First-principles data

Na₂ZnSi₂S₆ in Cc, no. 9 by r2SCAN meta-GGA -> density-of-states mass of conduction electrons 1.6 m_e, conduction band effective density of states Nc at 300 K 5.1e+19 cm^-3, energy separation to the next conduction band 0.11 eV, hole effective mass 2.7 m_e, hole DOS mass mdh 2.5 m_e, effective density of states at the valence band edge at 300 K 9.7e+19 cm^-3
CeMnCl₆ in C2/m, no. 12 by r²SCAN+U+rVV10 -> density-of-states mass of conduction electrons 29 m_e, conduction band effective density of states Nc at 300 K 4e+21 cm^-3, energy of the next same-spin conduction band above the lowest conduction band 0.08 eV, opposite-spin CB edge relative to the overall CB minimum 0.09 eV, hole effective mass 2.1 m_e, effective hole mass in the layer plane 2.0 m_e
Na3(SeO4)F in P-43m by r2SCAN meta-GGA -> density-of-states mass of conduction electrons 0.57 m_e, conduction band effective density of states Nc at 300 K 1.1e+19 cm^-3, energy separation to the next conduction band 3.44 eV, hole effective mass 14 m_e, hole DOS mass mdh 37 m_e, effective density of states at the valence band edge at 300 K 5.7e+21 cm^-3
CdZnO2 in P-4m2 by r2SCAN meta-GGA -> density-of-states mass of conduction electrons 0.099 m_e, conduction band effective density of states Nc at 300 K 7.8e+17 cm^-3, hole effective mass 1.4 m_e, hole DOS mass mdh 2.5 m_e, effective density of states at the valence band edge at 300 K 1e+20 cm^-3, energy separation between the two highest valence bands 0.00 eV
(H₃O)₂UF₆ in C2/m, no. 12 by r²SCAN+rVV10 -> density-of-states mass of conduction electrons 26 m_e, conduction band effective density of states Nc at 300 K 3.4e+21 cm^-3, energy of the next same-spin conduction band above the lowest conduction band 0.02 eV, opposite-spin CB edge relative to the overall CB minimum 0.60 eV, hole DOS mass mdh 28 m_e, effective density of states at the valence band edge at 300 K 3.6e+21 cm^-3
BaBiSbO₆ in P-31c, no. 163 by r2SCAN meta-GGA -> density-of-states mass of conduction electrons 0.55 m_e, conduction band effective density of states Nc at 300 K 1e+19 cm^-3, energy separation to the next conduction band 0.32 eV, hole effective mass 6.1 m_e, hole DOS mass mdh 13 m_e, effective density of states at the valence band edge at 300 K 1.2e+21 cm^-3
Tl₂TiI₂Cl₄ in I4/mmm, no. 139 by r²SCAN+rVV10 -> density-of-states mass of conduction electrons 5.5 m_e, conduction band effective density of states Nc at 300 K 3.2e+20 cm^-3, energy separation to the next conduction band 0.00 eV, hole effective mass 0.64 m_e, hole DOS mass mdh 1.1 m_e, effective density of states at the valence band edge at 300 K 2.9e+19 cm^-3
Cs2AgBr3Cl in Amm2 by r²SCAN+rVV10 -> density-of-states mass of conduction electrons 9.7 m_e, conduction band effective density of states Nc at 300 K 7.5e+20 cm^-3, energy of the next same-spin conduction band above the lowest conduction band 2.79 eV, hole effective mass 4.3 m_e, hole DOS mass mdh 8.8 m_e, effective density of states at the valence band edge at 300 K 6.6e+20 cm^-3
CaAgAsO₄ in Cmcm, no. 63 by r2SCAN meta-GGA -> density-of-states mass of conduction electrons 0.39 m_e, conduction band effective density of states Nc at 300 K 6.1e+18 cm^-3, energy separation to the next conduction band 2.81 eV, hole effective mass 1.7 m_e, hole DOS mass mdh 4.1 m_e, effective density of states at the valence band edge at 300 K 2.1e+20 cm^-3
Na₂MnSe₃ in C2/m, no. 12 by r2SCAN meta-GGA -> density-of-states mass of conduction electrons 3.4 m_e, conduction band effective density of states Nc at 300 K 1.6e+20 cm^-3, energy of the next same-spin conduction band above the lowest conduction band 0.19 eV, hole effective mass 1.0 m_e, hole DOS mass mdh 1.9 m_e, effective density of states at the valence band edge at 300 K 6.4e+19 cm^-3
ReH₇C₂O₅ in P-1, no. 2 by r²SCAN+rVV10 -> density-of-states mass of conduction electrons 7.9 m_e, conduction band effective density of states Nc at 300 K 5.6e+20 cm^-3, energy separation to the next conduction band 0.22 eV, hole effective mass 24 m_e, hole DOS mass mdh 19 m_e, effective density of states at the valence band edge at 300 K 2.1e+21 cm^-3
K₂In₃ in I4/mmm, no. 139 by r2SCAN meta-GGA -> density-of-states mass of conduction electrons 0.59 m_e, conduction band effective density of states Nc at 300 K 1.1e+19 cm^-3, energy separation to the next conduction band 0.31 eV, hole effective mass 0.57 m_e, hole DOS mass mdh 1.5 m_e, effective density of states at the valence band edge at 300 K 4.8e+19 cm^-3
Ca₃Mn₂O₈ in R-3m, no. 166 by r²SCAN+U -> density-of-states mass of conduction electrons 7.4 m_e, conduction band effective density of states Nc at 300 K 5.1e+20 cm^-3, energy of the next same-spin conduction band above the lowest conduction band 0.01 eV, hole effective mass 4.9 m_e, hole DOS mass mdh 7.7 m_e, effective density of states at the valence band edge at 300 K 5.3e+20 cm^-3
LaCuTe₂ in P2/m, no. 10 by r²SCAN+rVV10 -> density-of-states mass of conduction electrons 0.37 m_e, conduction band effective density of states Nc at 300 K 5.7e+18 cm^-3, energy separation to the next conduction band 0.50 eV, hole effective mass 0.63 m_e, hole DOS mass mdh 1.1 m_e, effective density of states at the valence band edge at 300 K 2.7e+19 cm^-3
C₉H₁₀N₂OS in P2₁, no. 4 by r²SCAN+rVV10 -> density-of-states mass of conduction electrons 4.5 m_e, conduction band effective density of states Nc at 300 K 2.4e+20 cm^-3, energy separation to the next conduction band 0.32 eV, hole effective mass 6.2 m_e, hole DOS mass mdh 6.2 m_e, effective density of states at the valence band edge at 300 K 3.9e+20 cm^-3
NiCoGaO₄ in P4₁22, no. 91 by r²SCAN+U -> density-of-states mass of conduction electrons 1.5 m_e, conduction band effective density of states Nc at 300 K 4.7e+19 cm^-3, energy of the next same-spin conduction band above the lowest conduction band 0.00 eV, hole effective mass 4.0 m_e, hole DOS mass mdh 6.1 m_e, effective density of states at the valence band edge at 300 K 3.8e+20 cm^-3